{"compound": "thortveitite-type Ge2O7Sc2", "method": "LAK", "unit cell volume [Å³]": 281.0, "number of atoms in the cell": 22}
{"compound": "GeLi2S4Sr", "space_group": "I-42m", "method": "DFT-PBEsol", "unit cell volume (16 atoms) [Å³]": 326.0, "volume per atom [Å³]": 20.38}
{"compound": "CsKO2Pd", "space_group": "C2/m", "method": "hybrid DFT (HSE06)", "unit cell volume (Z = 4) [Å³]": 381.9}
{"compound": "Fe3GaB", "space_group": "C2/m", "method": "DFT (r2SCAN)", "unit cell volume [Å³]": 220.6, "number of formula units Z": 4}
{"compound": "BaCaO8P2Tl2", "space_group": "P-3m1", "method": "hybrid DFT (HSE06)", "unit cell volume (14 atoms) [Å³]": 212.5, "volume per atom [Å³]": 15.18}
{"compound": "HfO6Pb2Sr", "space_group": "Fm-3m", "method": "SevenNet-l3i5 (machine-learned potential)", "unit cell volume (Z = 4) [Å³]": 683.7, "volume per atom [Å³]": 17.09}
{"compound": "AgAl3Ni2", "space_group": "P3m1", "method": "hybrid DFT (HSE06)", "unit cell volume [Å³]": 83.76, "number of formula units Z": 1}
{"compound": "AsMoNaO6", "space_group": "Pca2_1", "method": "DFT (r2SCAN)", "unit cell volume (Z = 8) [Å³]": 1000, "volume per atom [Å³]": 13.89}
{"compound": "H2NiO5S", "space_group": "C2/c", "method": "DFT-PBE", "unit cell volume [Å³]": 354.6, "number of formula units Z": 4}
{"compound": "CaNa5O2", "space_group": "R-3m", "method": "DFT (r2SCAN)", "unit cell volume (hexagonal axes) [Å³]": 584.2, "number of atoms in the cell": 24}
{"compound": "NiAs-type PV", "method": "SevenNet-0 (machine-learned potential)", "unit cell volume (Z = 2) [Å³]": 53.56, "volume per atom [Å³]": 13.39}
{"compound": "FeSi-type RuSi", "space_group": "P213", "method": "DFT-PBEsol", "unit cell volume (8 atoms) [Å³]": 103.5, "volume per atom [Å³]": 12.94}
{"compound": "Ca4F4STe", "space_group": "Cmmm", "method": "MACE-MPA-0 (machine-learned potential)", "unit cell volume [Å³]": 369.2, "number of formula units Z": 2}
{"compound": "S2Ta", "space_group": "R-3m", "method": "r2SCAN+D3(BJ)", "unit cell volume (hexagonal axes) [Å³]": 351.3, "number of formula units Z": 6}
{"compound": "Ba3MgO9U2", "space_group": "P-3m1", "method": "r2SCAN+U", "unit cell volume (Z = 1) [Å³]": 235.1, "volume per atom [Å³]": 15.67}
{"compound": "Ta2Nb5", "space_group": "I4/mmm", "method": "optB88-vdW", "unit cell volume (14 atoms) [Å³]": 255.0}
{"compound": "As2Ba", "space_group": "P2_1/m", "method": "hybrid DFT (HSE06)", "unit cell volume (Z = 2) [Å³]": 174.1, "volume per atom [Å³]": 29.01}
{"compound": "V4PdAu3Ni16", "space_group": "P-43m", "method": "DFT-PBEsol", "unit cell volume [Å³]": 280.8, "number of atoms in the cell": 24}
{"compound": "BiSbS3", "space_group": "C2/m", "method": "rVV10", "unit cell volume [Å³]": 525.3, "number of formula units Z": 4, "volume per atom [Å³]": 26.27}
{"compound": "Al2As3Ga3N2", "space_group": "R3m", "method": "DFT (r2SCAN)", "unit cell volume (hexagonal axes) [Å³]": 538.2, "number of formula units Z": 3}
{"compound": "MoN", "space_group": "P6_3/mmc", "method": "DFT (r2SCAN)", "unit cell volume (Z = 4) [Å³]": 79.92}
{"compound": "Ba2NbO6Ti", "space_group": "P4/mmm", "method": "DFT (LDA)", "unit cell volume [Å³]": 128.3, "number of atoms in the cell": 10}
{"compound": "Ag2F8Rh", "space_group": "C2/m", "method": "SevenNet-0 (machine-learned potential)", "unit cell volume (Z = 2) [Å³]": 335.4, "volume per atom [Å³]": 15.25}
{"compound": "L12-ordered Fe3Pt", "method": "MEAM (force field)", "unit cell volume [Å³]": 50.44, "number of formula units Z": 1, "volume per atom [Å³]": 12.61}